Simulation summary

We ran r2SCAN+rVV10 on the 121Sb nuclear gamma resonance (NGR) spectrum of orthorhombic BiSrSb [Cmcm] and found that its Sb Mössbauer isomer shift with respect to InSb is -1.20 mm/s, its Mössbauer quadrupole coupling of antimony is 18.60 mm/s, its electric field gradient (EFG) Vzz at antimony nuclei is -42.4 ×10²¹ V/m² and its electric field gradient asymmetry η at the antimony nucleus is 0.04. When the 121Sb nuclear gamma resonance (NGR) spectrum of hexagonal CrY6Sb2 [P-62m] is calculated with r2SCAN+rVV10, the Sb Mössbauer isomer shift with respect to InSb is 1.74 mm/s and the electric field gradient asymmetry η at the antimony nucleus is 0.00. We ran DFT (r2SCAN) on the 121Sb nuclear gamma resonance (NGR) spectrum of orthorhombic ordered CoSb0.5As0.5 [Pmmn] and found that its Sb Mössbauer isomer shift with respect to InSb is 0.95 mm/s, its Mössbauer quadrupole coupling of antimony is -5.53 mm/s, its electric field gradient (EFG) Vzz at antimony nuclei is 12.6 ×10²¹ V/m² and its electric field gradient asymmetry η at the antimony nucleus is 0.31. We ran r2SCAN+rVV10 on the 121Sb nuclear gamma resonance (NGR) spectrum of orthorhombic AlRb2CsSb2 [Ibam] and found that its Sb Mössbauer isomer shift with respect to InSb is 0.83 mm/s, its Mössbauer quadrupole coupling of antimony is 7.63 mm/s, its electric field gradient (EFG) Vzz at antimony nuclei is -17.4 ×10²¹ V/m² and its electric field gradient asymmetry η at the antimony nucleus is 0.39.